Simulation summary

We ran HSE06+D3(BJ) on TiTaCSe2 (P3m1) and found that its unit cell volume (Z = 1) is 78.59 Å³ and its volume per atom is 15.72 Å³.

When TaNb3P4O4 (Cm) is calculated with PBEsol, the unit cell volume is 442.3 Å³ and the number of formula units Z is 2.

When hexagonal chromium monohydride is calculated with r²SCANh, the unit cell volume is 34.16 Å³ and the number of atoms in the cell is 4.

When In5AlP4As2 (P3m1) is calculated with PBEsol, the unit cell volume (12 atoms) is 304.2 Å³ and the volume per atom is 25.35 Å³.

When SrBr2 (Pnma) is calculated with r²SCAN+rVV10, the unit cell volume (12 atoms) is 408.8 Å³.

When Pd8Cu2In intermetallic (C2/m) is calculated with r2SCAN, the unit cell volume (22 atoms) is 324.2 Å³.

When ordered Ba2PtHf0.5Ti0.5O6 (P-3m1) is calculated with r²SCAN+rVV10, the unit cell volume is 548.4 Å³, the number of atoms in the cell is 40 and the volume per atom is 13.71 Å³.

We ran PET-OMAD-S (machine-learned potential) on face-centered cubic lead and found that its unit cell volume (4 atoms) is 120.2 Å³.

We ran optPBE-vdW on the cadmium zinc selenide Cd3ZnSe4 (I-42m) and found that its unit cell volume is 455.2 Å³ and its number of formula units Z is 2.

We ran PBE on antifluorite Li2S (Fm-3m) and found that its unit cell volume (Z = 4) is 187.7 Å³ and its volume per atom is 15.65 Å³.

We ran PBE on KCoVO4 (I-4) and found that its unit cell volume is 248.1 Å³ and its number of atoms in the cell is 14.

When the vanadium nitride V6N (P-31m) is calculated with r²SCAN-L, the unit cell volume (Z = 1) is 87.38 Å³.

We ran PET-OMat-S+D3(BJ) (machine-learned potential) on the cesium calcium oxide Cs2CaO2 (P-3m1) and found that its unit cell volume is 117.7 Å³ and its number of atoms in the cell is 5.

When the barium silver tin oxide BaAg2SnO4 (I222) is calculated with SevenNet-0 (machine-learned potential), the unit cell volume (Z = 2) is 275.6 Å³.

When the cesium sodium arsenide CsNa2As (R-3m) is calculated with PBEsol, the unit cell volume (hexagonal axes) is 400.5 Å³, the number of atoms in the cell is 12 and the volume per atom is 33.38 Å³.

When CF4 (Cmc21) is calculated with r²SCAN+D3(BJ), the unit cell volume is 244.8 Å³ and the number of formula units Z is 4.

We ran MACE-MPA-0 (machine-learned potential) on Hg2ZnSeTe2 (P3m1) and found that its unit cell volume (6 atoms) is 195.2 Å³ and its volume per atom is 32.53 Å³.

We ran PBE+U on the yttrium cobalt fluoride YCo2F8 (I-42m) and found that its unit cell volume is 268.6 Å³ and its number of formula units Z is 2.

We ran PET-OMat-S (machine-learned potential) on Al2InB3As6 (Cm) and found that its unit cell volume (24 atoms) is 468.5 Å³.

When SrAg4CTe (R3m) is calculated with PBE, the unit cell volume (hexagonal axes, 21 atoms) is 452.1 Å³.

We ran r2SCAN on La8Ge5S (I-4) and found that its unit cell volume (Z = 2) is 806.1 Å³.

When Hf5C4S (R-3m) is calculated with r2SCAN, the unit cell volume (hexagonal axes, 30 atoms) is 405.6 Å³ and the volume per atom is 13.52 Å³.

We ran PBE on the tantalum carbide Ta5C6 (P6_3/mcm) and found that its unit cell volume (Z = 2) is 263.5 Å³.

When mercury indium sulfide (R-3m) is calculated with HSE06+D3, the unit cell volume (hexagonal axes, Z = 3) is 504.4 Å³.

We ran HSE06+D3 on P2O3 (P-1) and found that its unit cell volume (Z = 12) is 813.0 Å³.

We ran PBE+D3(BJ) on the lead mercury telluride PbHgTe2 (R3m) and found that its unit cell volume (hexagonal axes, 12 atoms) is 450.6 Å³.

When Pd3PtHg2Te6 (C2/m) is calculated with r2SCAN, the unit cell volume is 607.1 Å³ and the number of atoms in the cell is 24.

We ran PBEsol on AlBNSb (R3m) and found that its unit cell volume (hexagonal axes, Z = 3) is 173.2 Å³.

We ran HSE06 on BeSiP2 (R32) and found that its unit cell volume (hexagonal axes, 36 atoms) is 743.8 Å³.

When NbSbF10 (P-1) is calculated with r²SCAN+rVV10, the unit cell volume (24 atoms) is 341.0 Å³ and the volume per atom is 14.21 Å³.

We ran HSE06 on ordered Ta0.5Nb0.5W2 (P-3m1) and found that its unit cell volume (6 atoms) is 98.22 Å³.

When HgSbOSe (C2) is calculated with WC, the unit cell volume (Z = 4) is 331.5 Å³.